## lanthanum iodide in No. 63
r2SCAN+rVV10 results
average on-site harmonic force constant for lanthanum: 95 N/m
average on-site harmonic force constant for iodine: 55 N/m

## Pb2O(SeO4) in No. 12
DFT (r2SCAN) results
average on-site harmonic force constant for lead: 109 N/m
average on-site harmonic force constant for selenium: 900 N/m
average on-site harmonic force constant for oxygen: 212 N/m

## Cu2MgSiS4 in No. 31
DFT (r2SCAN) results
average on-site harmonic force constant for copper: 64 N/m
average on-site harmonic force constant for magnesium: 102 N/m
average on-site harmonic force constant for silicon: 289 N/m
average on-site harmonic force constant for sulfur: 170 N/m

## YScV2O8 in No. 119
DFT (r2SCAN) results
average on-site harmonic force constant for yttrium: 240 N/m
average on-site harmonic force constant for scandium: 146 N/m
average on-site harmonic force constant for vanadium: 814 N/m
average on-site harmonic force constant for oxygen: 247 N/m

## In3GaSb4 in P-43m
r2SCAN+rVV10 results
average on-site harmonic force constant for indium: 115 N/m
average on-site harmonic force constant for gallium: 111 N/m
average on-site harmonic force constant for antimony: 135 N/m

## ZnNbF6 in No. 149
DFT (r2SCAN) results
average on-site harmonic force constant for zinc: 164 N/m
average on-site harmonic force constant for niobium: 514 N/m
average on-site harmonic force constant for fluorine: 121 N/m

## RhSeF in No. 12
r2SCAN+rVV10 results
average on-site harmonic force constant for rhodium: 305 N/m
average on-site harmonic force constant for selenium: 212 N/m
average on-site harmonic force constant for fluorine: 87 N/m

## Rb2CaEuSb2 in P-4m2
r2SCAN+rVV10 results
average on-site harmonic force constant for rubidium: 18 N/m
average on-site harmonic force constant for calcium: 62 N/m
average on-site harmonic force constant for europium: 79 N/m
average on-site harmonic force constant for antimony: 64 N/m

## MgMnB2O5 in No. 2
r2SCAN+U results
average on-site harmonic force constant for magnesium: 159 N/m
average on-site harmonic force constant for manganese: 153 N/m
average on-site harmonic force constant for boron: 632 N/m
average on-site harmonic force constant for oxygen: 359 N/m

## CaPt3O6 in No. 65
DFT (r2SCAN) results
average on-site harmonic force constant for calcium: 143 N/m
average on-site harmonic force constant for platinum: 550 N/m
average on-site harmonic force constant for oxygen: 267 N/m

## YbCu4Al8 in I4/mmm
DFT (r2SCAN) results
average on-site harmonic force constant for ytterbium: 114 N/m
average on-site harmonic force constant for copper: 100 N/m
average on-site harmonic force constant for aluminum: 119 N/m

## GaSbO4 in Cmmm
DFT (r2SCAN) results
average on-site harmonic force constant for gallium: 256 N/m
average on-site harmonic force constant for antimony: 597 N/m
average on-site harmonic force constant for oxygen: 261 N/m

## Ca2ScWO6 in No. 14
r2SCAN+U results
average on-site harmonic force constant for calcium: 118 N/m
average on-site harmonic force constant for scandium: 262 N/m
average on-site harmonic force constant for tungsten: 551 N/m
average on-site harmonic force constant for oxygen: 191 N/m